[SevenNet-0 (machine-learned potential)] La2N (P4/mmm): conventional cell volume (Z = 1) = 73.27 Å³, volume per atom = 24.42 Å³
[r²SCAN+rVV10] Sc2O2Te (I4/mmm): conventional cell volume = 160.7 Å³, number of formula units Z = 2